Computed values

hexagonal ordered Sr0.5Ca0.5Te [P6_3/mmc, hexagonal] | r2SCAN+rVV10 | energy above hull: 62 meV/atom | cohesive energy: 4.21 eV/atom | density: 4.60 g/cm³ | formation energy with spin-orbit coupling: -1.913 eV/atom
cubic CoAlCr4S8 [F-43m, cubic] | r2SCAN and HSE06 | static permittivity: 12.1
ilmenite-type NaMnCl3, +3% biaxial strain parallel to (11-20), zero out-of-plane strain | LDA | net moment: 1.00 μB/atom
monoclinic VW2CN2 [C2, monoclinic] | PBEsol | density of states within about 0.2 eV of the Fermi level: 0.345 states/eV per atom | shear modulus (Hill average): 270.7 GPa | Young's modulus (Hill average): 660.9 GPa | Poisson's ratio (Hill average): 0.221 | longitudinal speed of sound in a polycrystal: 7.554 km/s | transverse speed of sound in a polycrystal: 4.523 km/s
hexagonal Co2Au2InSb [P-6m2, hexagonal] | RPA@PBEsol (remark: doubtful: it includes the strain energy of another functional's geometry) | energy of formation: 0.17 eV/atom
Si/Si0.4375Ge0.5625 on Si(110) | HSE06+SOC | electron barrier from the first layer into the second: 0.123 eV | hole barrier from the first layer into the second: -0.606 eV | theoretical first layer's gap: 1.123 eV | theoretical second layer's gap: 0.640 eV
trigonal Ta2Ti3C2N3 [P3m1, trigonal] | MACE-MPA-0 (machine-learned potential) (remark: without LO-TO splitting) | top optical phonon: 548 cm-1
tetragonal MgFeAlO4 [P4_122, tetragonal], evaluated at temperature T = 600 K | r2SCAN+U | lattice thermal conductivity within one 100 nm grain (a): 5.6 W/(m K) | lattice thermal conductivity within one 100 nm grain (b): 5.6 W/(m K) | lattice thermal conductivity within one 100 nm grain (c): 6.2 W/(m K)
non-crystalline As36Ge11Se53 | r2SCAN+rVV10 (remark: a learned potential made the glass) | density: 4.376 g/cm³ | Young's modulus: 16.566 GPa | mean coordination: 2.590 | mean bond length: 2.425 Å | formation energy: -0.078 eV/atom
D022 VAl3 [I4/mmm], +1.6% uniaxial strain along [100] | PBEsol | volume: 14.5 Å³/atom
monoclinic ZrO2, pair made of a Mg dopant on a Zr site and a Ga dopant on a Zr site | r2SCAN (remark: the host may rearrange around Ga_Zr–Mg_Zr(0); the host may rearrange around Ga_Zr–Mg_Zr(-1)) | transition level above valence band (0/-1): 0.27 eV
monoclinic Ag(NO3)2 [P2_1/c, monoclinic] | r2SCAN+rVV10 | volume: 12.1 Å³/atom
trigonal Sc4In2O9 [P-3, trigonal] | HSE06 | theoretical band gap: 4.58 eV
NiSc2TiO6 [R3] | r2SCAN+U | electrons per atom (filled shells, O 2p): 5.0 | band centre from the valence band top (filled shells, O 2p): -2.30 eV
low quartz (SiO2), pair made of a S dopant on an O site and an Al dopant on a Si site | PBE0 (remark: Al_Si–S_O(+3) may not be converged; S_O(+2) may not be converged; the host may rearrange around S_O(+2)) | binding energy (positive if they attract) (Al_Si(+1) + S_O(+2) → Al_Si–S_O(+3)): 4.04 eV
MgPt3Zn2 [Cmmm] | r2SCAN | nearest neighbours (Pt–Zn): 2.64 Å | nearest neighbours (Mg–Pt): 2.70 Å
monoclinic YPtZn3 [P2_1/m, monoclinic] | r2SCAN | mean Bader basin volume (Y): 14.9 Å³ | mean Bader basin volume (Pt): 24.1 Å³ | mean Bader basin volume (Zn): 16.1 Å³
Y2VZnN [P4/mmm] | r2SCAN | states at the Fermi level: 0.29 per eV per atom
monoclinic In2NpCl8 [C2/m, monoclinic] | r2SCAN+rVV10 | nearest neighbours (In–Cl): 2.36 Å | nearest neighbours (Np–Cl): 2.51 Å
cubic ZnMnCr4Te8 [F-43m, cubic] | r2SCAN+rVV10 | shear modulus: 25.8 GPa | Young's modulus: 67.6 GPa | Poisson ratio: 0.31 | density: 6.04 g/cm³ | hydrostatic bulk modulus: 59.2 GPa | universal anisotropy index: 0.21
monoclinic K2BaThSe4 [P2/m, monoclinic] | r2SCAN+rVV10 | volume: 33.2 Å³/atom
orthorhombic Ga5P3Te2S [Pmm2, orthorhombic], evaluated at temperature T = 300 K | r2SCAN | frequency below which heat is carried in 100 nm grains (50%): 64 cm-1 | frequency below which heat is carried in 100 nm grains (90%): 131 cm-1
cubic HfNiRhGa [F-43m, cubic] | r2SCAN | shear modulus: 44.3 GPa | Young's modulus: 123 GPa | Poisson ratio: 0.39 | density: 11.6 g/cm³ | hydrostatic bulk modulus: 188 GPa | universal anisotropy index: 2.2
monoclinic Mg2NiTa2O8 [C2/c, monoclinic] | r2SCAN+U | mean field temperature: 11 K | Curie Weiss temperature: 11 K